First-principles data

compound, space group, theory, remark, result
SiTi, Fm-3m, DFT (PBE), -, unit cell volume (Z = 4) 132.3 Å³
AtBr2Cl, Cmc21, rVV10, doubtful: it relaxed to a cell whose proportions differ from the given one's by over 8%, unit cell volume (Z = 4) 537.0 Å³
Pb5CdSe3Te3, P3m1, DFT (r2SCAN), -, volume of the conventional unit cell 370.9 Å³; number of formula units Z 1; volume per atom 30.91 Å³
FeSc2Si2, Immm, MACE-MPA-0 (machine-learned potential), -, conventional cell volume 159.5 Å³; number of atoms in the cell 10
YAgSb, F-43m, r2SCAN+rVV10, -, unit cell volume 300.6 Å³; number of atoms in the cell 12; volume per atom 25.05 Å³
RbMn2CuAs2, P4/nmm, r2SCAN+rVV10, -, volume of the conventional unit cell (12 atoms) 251.2 Å³
SrPd2P2, P4/mmm, DFT (r2SCAN), -, volume of the unit cell (5 atoms) 89.40 Å³; volume per atom 17.88 Å³
Sc2CH2, P-3m1, DFT (LDA), -, unit-cell volume (Z = 1) 50.95 Å³
YRhAl5, P4/mmm, DFT (r2SCAN), -, unit cell volume 125.8 Å³; number of formula units Z 1
Na4LiPa3S8, R-3m, DFT (r2SCAN), -, unit-cell volume (hexagonal axes) 1097 Å³; number of formula units Z 3
sodium bismuth sulfide, R-3m, DFT (PBEsol), -, "unit cell volume (hexagonal axes, 12 atoms) 281.5 Å³"
Na2CuN, P4/mmm, MACE-MPA-0 (machine-learned potential), -, cell volume V 86.56 Å³; number of atoms in the cell 4
Ra6Bi2O11, I-4, DFT (r2SCAN), -, cell volume V 1528 Å³; number of formula units Z 4
KNbTeO6, P312, DFT (r2SCAN), -, volume of the conventional unit cell (9 atoms) 142.8 Å³; volume per atom 15.87 Å³
Cu2GeS3, Imm2, PET-MAD-S 1.6 (machine-learned potential), -, unit cell volume 219.9 Å³; number of formula units Z 2
Y8CoAg2, Cm, DFT (r2SCAN), -, cell volume V 610.3 Å³; number of formula units Z 2
Pb2MnNbO6, P1, r2SCAN+rVV10, -, unit cell volume 127.0 Å³; number of formula units Z 1; volume per atom 12.70 Å³
CuScS2, I-42d, DFT (PBEsol), -, volume of the unit cell 323.9 Å³; number of formula units Z 4
LiCuInAlTe3S, P1, hybrid DFT (HSE06), -, unit cell volume (8 atoms) 219.5 Å³; volume per atom 27.44 Å³
Mg2HgZnSe4, Cm, DFT (PBEsol), -, volume of the conventional unit cell (16 atoms) 413.6 Å³
L10 PdAu, -, rVV10, -, unit cell volume (2 atoms) 34.28 Å³; volume per atom 17.14 Å³
TaMoB2, Amm2, DFT (LDA), -, conventional cell volume 83.21 Å³; number of atoms in the cell 8
Pb6CdS7, I4/mmm, r2SCAN-L, -, cell volume (28 atoms) 730.6 Å³; volume per atom 26.09 Å³
RbK2F3, Immm, DFT (LDA), -, volume of the conventional unit cell 226.6 Å³; number of atoms in the cell 12